Calculations on hexagonal SrCaSn in P6_3/mmc with DFT-r2SCAN yield an abs(CQ) for Ca of 2.52 MHz, a highest zero-field quadrupole resonance frequency of the Ca nuclei of 0.540 MHz, a Vzz(Sn) of 8.07 ×10²¹ V/m² and a quadrupole asymmetry parameter for tin of 0.00.